Computed values

| Formula | Symmetry | Case | Theory | Remark | Result | experimental value |
|---|---|---|---|---|---|---|
| Tm₆Ni₂Pb | Immm | wavelength: 430, thickness: 10 | r²SCAN, from the optical spectrum | - | intraband plasma frequency 1.45 eV | - |
| BaLaAgO3 | P21/m | at 300 K | r2SCAN meta-GGA | - | wavenumber below which vibrational modes carry 50% of the heat current 44 1/cm; wavenumber below which vibrational modes carry 90% of the heat current 146 1/cm | - |
| Sr₂MgSb₂ | Cmc2₁ | - | DD-r²SCANH | - | calculated energy gap 1.8 eV | - |
| I4/mmm TiH2(101) on P4/nmm BiOF(001) | - | - | r²SCAN+rVV10 | this method failed a lab check: work of separation | W_sep 0.76 J/m2 | - |
| In₂Si₂O₇(110) on CaF₂(111) | - | - | r²SCAN+rVV10 with HSE06 band edges | - | valence band offset of In₂Si₂O₇ with respect to CaF₂ 1.75 eV; conduction band offset of In₂Si₂O₇ with respect to CaF₂ -2.96 eV | - |
| V₆Mo₅Ni | Immm | - | r2SCAN meta-GGA | - | electron occupation of the 3d subshell per vanadium atom 3.9; barycentre of the filled part of the V 3d band referenced to the Fermi energy -1.89 eV; electron occupation of the 4d subshell per molybdenum atom 5.4; barycentre of the filled part of the Mo 4d band referenced to the Fermi energy -2.36 eV; electron occupation of the 3d subshell per nickel atom 8.7; barycentre of the filled part of the Ni 3d band referenced to the Fermi energy -2.43 eV | - |
| SrₓPb₁₋ₓZrO₃ (x = 0.5)/BaₓSr₁₋ₓZrO₃ (x = 0.5) heterojunction, strained to PbZrO₃ (001) | - | - | a dielectric-dependent hybrid + spin-orbit coupling | - | valence band offset of Sr₀.₅Pb₀.₅ZrO₃ with respect to Ba₀.₅Sr₀.₅ZrO₃ 1.17 eV; calculated band gap of Sr₀.₅Pb₀.₅ZrO₃ 4.34 eV; calculated band gap of Ba₀.₅Sr₀.₅ZrO₃ 5.49 eV | - |
| YCuPO | P4/nmm | - | r2SCAN meta-GGA | - | average Bader volume per Y atom 13.3 Å3; average Bader volume per Cu atom 12.4 Å3; average Bader volume per P atom 22.7 Å3; average Bader volume per O atom 12.6 Å3 | - |
| CsLi₂BS₃ | Pnma | - | r2SCAN meta-GGA | - | bulk modulus B0 24 GPa | - |
| NaCl-type yttrium bismuthide | - | - | r²SCAN+rVV10 | - | ΔEf -1.1 eV per atom | formation enthalpy -44 kcal/mol (NaCl type) |
| C40 vanadium disilicide | P6₄22 | - | LAK | - | magnetization M 0.1 μ_B/atom | - |
| LaRh₃PtB(0001) | P6/mmm | sites: 1 | RPA, on RPBE's structures | - | oxygen adsorption energy in the random phase approximation -0.06 eV; CO adsorption energy (RPA) -1.72 eV; RPA adsorption energy of O relative to that of CO 1.66 eV | - |
| BaCuSn₃ | I4mm | +1% biaxial strain in the (100) plane | r2SCAN meta-GGA | - | unit-cell edge length c 11.12 Å; ρ_calc 6.816 g/cc; nearest-neighbor distance averaged over all atoms 2.873 Å; minimum first-shell distance around Ba 3.635 Å; longest center-to-vertex distance in the Ba coordination polyhedron 3.913 Å; εzz (z normal to the (100) plane) -1.182 % | - |
| thallium tetrachloroaurate (TlAuCl₄) | C2/c | - | r²SCAN+rVV10 shifted to the HSE06 gap | - | n (λ = 589 nm, E at 8° to c) 2.17; index of refraction for b-polarized light (589 nm) 2.25; refractive index nearly perpendicular to (100) at a wavelength of 589 nm 2.39 | - |
| (BiₓSb₁₋ₓ)₂Te₃ (x = 0.1) | R3̄m | random mixed crystal | HSE06 hybrid DFT | - | calculated energy gap 0.5 eV | - |
| La2Ir4ZnP3 | P-4m2 | - | r2SCAN meta-GGA | - | imaginary part of the interband dielectric function at 0.5 eV 33; imaginary part of the interband dielectric function at 0.75 eV 16; imaginary part of the interband dielectric function at 1 eV 23; imaginary part of the interband dielectric function at 1.25 eV 21; imaginary part of the interband dielectric function at 1.5 eV 20; imaginary part of the interband dielectric function at 2 eV 18 | - |